Calculated properties

With r2SCAN+rVV10 and r2SCAN, we obtain for SnI2O6F2 in P2_1 a max. longitudinal piezo coefficient e of 0.12 C/m², a maximum longitudinal piezoelectric strain constant of 3.4 pC/N, a maximum piezoelectric strain constant in shear of 9.3 pC/N, a hydrostatic d coefficient magnitude of 1.6 pC/N, a longitudinal g_max of 48.6 mV m/N and a maximum piezoelectric coupling k² for the thickness mode of 0.5 %.
With r2SCAN meta-GGA, we obtain for YAgCr2O8 in I-4 a max. longitudinal piezo coefficient e of 0.07 C/m², a maximum longitudinal piezoelectric strain constant of 0.7 pC/N, a maximum piezoelectric strain constant in shear of 3.2 pC/N, a hydrostatic d coefficient magnitude of 0.0 pC/N, a longitudinal g_max of 5.2 mV m/N and a maximum piezoelectric coupling k² for the thickness mode of 0.0 %.
With r2SCAN+rVV10 and r2SCAN, we obtain for In2SeS2 in I41md a max. longitudinal piezo coefficient e of 0.17 C/m², a maximum longitudinal piezoelectric strain constant of 6.9 pC/N, a maximum piezoelectric strain constant in shear of 11.5 pC/N, a hydrostatic d coefficient magnitude of 2.5 pC/N, a longitudinal g_max of 113 mV m/N and a maximum piezoelectric coupling k² for the thickness mode of 1.1 %.
With r2SCAN meta-GGA, we obtain for Ge2Ta2O8(SO4) in Cc a max. longitudinal piezo coefficient e of 0.47 C/m², a maximum longitudinal piezoelectric strain constant of 4.7 pC/N, a maximum piezoelectric strain constant in shear of 10.2 pC/N, a longitudinal g_max of 51.8 mV m/N, a maximum piezoelectric coupling k² for the thickness mode of 1.9 % and a maximum effective transverse piezoelectric coefficient e31,f of 0.35 C/m².
With r2SCAN+U and HSE06, we obtain for InGaCr2O6 in R3 a max. longitudinal piezo coefficient e of 0.78 C/m², a maximum longitudinal piezoelectric strain constant of 4.0 pC/N, a maximum piezoelectric strain constant in shear of 5.7 pC/N, a hydrostatic d coefficient magnitude of 1.1 pC/N, a longitudinal g_max of 31.4 mV m/N and a maximum piezoelectric coupling k² for the thickness mode of 1.6 %.
With r2SCAN and PBEsol+U, we obtain for wurtzite-stannite Cu2MnSiS4 a max. longitudinal piezo coefficient e of 0.31 C/m², a maximum longitudinal piezoelectric strain constant of 3.4 pC/N, a maximum piezoelectric strain constant in shear of 4.7 pC/N, a hydrostatic d coefficient magnitude of 0.3 pC/N, a longitudinal g_max of 39.0 mV m/N and a maximum piezoelectric coupling k² for the thickness mode of 0.7 %.
With r2SCAN+U and HSE06, we obtain for Fe2ScSnO6 in P1 a max. longitudinal piezo coefficient e of 0.57 C/m², a maximum longitudinal piezoelectric strain constant of 2.5 pC/N, a maximum piezoelectric strain constant in shear of 7.0 pC/N, a hydrostatic d coefficient magnitude of 1.6 pC/N, a longitudinal g_max of 17.8 mV m/N and a maximum piezoelectric coupling k² for the thickness mode of 0.8 %.
With r2SCAN+rVV10 and r2SCAN, we obtain for Ca3As2P in P-62m a max. longitudinal piezo coefficient e of 0.02 C/m², a maximum longitudinal piezoelectric strain constant of 0.3 pC/N, a maximum piezoelectric strain constant in shear of 0.5 pC/N, a hydrostatic d coefficient magnitude of 0.0 pC/N, a longitudinal g_max of 2.9 mV m/N and a maximum piezoelectric coupling k² for the thickness mode of 0.0 %.